Simulation summary

monoclinic Ag4Cl5F3 (Pm, No. 6) / PBEsol (remark: the magnetic order is undecided) / magnetic moment 0.00 μB/formula unit
trigonal CoRh (P-3m1, No. 164) / PBEsol (remark: another spin order may be lower) / total magnetic moment 1.76 μB/formula unit
tetragonal CoMoNb2 (P4/mmm, No. 123) / PBEsol / total spin moment per formula unit 0.00 μB
monoclinic bismuth zinc titanate (Bi2ZnTiO6) (Pc, No. 7) / r²SCAN / net moment per formula unit 0.00 μB
cubic hafnium tungstate (HfW2O8) (P213, No. 198) / r2SCANh / total magnetic moment 0.00 μB per formula unit
orthorhombic P13Se11Zr12 (Pmm2, No. 25) / r²SCAN / magnetic moment 0.00 μB/formula unit
hexagonal As2InTe2Y3 (P63/mmc, No. 194) / r²SCAN / magnetic moment 0.00 μB per formula unit
cubic LuPaTc2 (Fm-3m, No. 225) / PBEsol / total spin moment 0.00 μB/formula unit
HfMoO4(TeO3) (P3m1) / r2SCAN+D4 / total magnetic moment 0.00 μB/formula unit
tetragonal HgMo6 (P4/nmm, No. 129) / r²SCAN / total spin moment 0.00 μB per formula unit
BaRu3O9 (P21/m) / r²SCAN / magnetic moment 0.00 μB/formula unit
cubic Hg2IN (Fd-3m, No. 227) / r2SCAN+rVV10 / net magnetic moment 0.00 μB per formula unit
rhombohedral In2ScSe4 (R-3m, No. 166) / rev-vdW-DF2 / magnetic moment 0.00 μB/formula unit
monoclinic Br2H4NiO2 (C2/m, No. 12) / PBEsol (remark: another spin order may be lower) / net moment 2.00 μB/formula unit
RhCoPt2 (R-3m) / HSE06 (remark: doubtful: the cells may be in different spin or electronic states, so their differences needn't come from the stated change; another spin order may be lower) / total spin moment per formula unit 2.70 μB
K2GdCl5 (Pnma) / r2SCAN+rVV10 (remark: the magnetic order is undecided) / magnetic moment per formula unit 7.00 μB
monoclinic O8Pb2Tc3 (P2/m, No. 10) / HSE06 / net magnetic moment 0.00 μB/formula unit
cubic BiErPt (F-43m, No. 216) / HSE06 (remark: another spin order may be lower) / total spin moment 3.01 μB per formula unit
In4AsP3 (Amm2) / r2SCANh / net magnetic moment 0.00 μB/formula unit
rhombohedral Bi6NpO12 (R-3, No. 148) / r²SCAN (remark: the magnetic order is undecided) / magnetic moment 1.00 μB per formula unit
hexagonal CsRbS (P-62m, No. 189) / r2SCAN+rVV10 / net moment per formula unit 0.00 μB
Ni2Au (P4/nmm) / r²SCAN (remark: the magnetic order is undecided) / total spin moment per formula unit 0.00 μB
hexagonal AgF4Lu (P-6, No. 174) / r²SCAN / net magnetic moment 0.00 μB/formula unit
CrWTiHf2N5 (Imm2) / HSE06 (remark: doubtful: the k-mesh, or the interpolation on it, may be too coarse; another spin order may be lower) / magnetic moment 1.30 μB/formula unit
rhombohedral BrCGdSc (R3m, No. 160) / r²SCAN / magnetic moment 7.54 μB/formula unit
tetragonal Fe2NiW (I-4m2, No. 119) / r²SCAN / net magnetic moment 3.31 μB per formula unit
Sr2YAlO5 (P21/m) / r²SCAN / total spin moment 0.00 μB/formula unit
tetragonal B2Ce2NiRh5 (I4/mmm, No. 139) / PBEsol+SOC (remark: another spin order may be lower) / total magnetic moment per formula unit 0.79 μB
triclinic LuNaNi6O8 (P1, No. 1) / r²SCAN (remark: another spin order may be lower) / total magnetic moment 4.10 μB/formula unit
hexagonal MnMoNi6 (P-6m2, No. 187) / N12 (remark: another spin order may be lower) / total spin moment 4.26 μB/formula unit
fct FePt / PBEsol (remark: not the ground state) / magnetic moment 0.00 μB/formula unit
tetragonal K3Sb2Sm (I-42d, No. 122) / HSEsol (remark: 4f moments left out) / magnetic moment 0.00 μB per formula unit